Computed values

According to r²SCANh, Tl2Te3 in Cc, No. 9 has a unit-cell volume (20 atoms) of 735.0 Å³.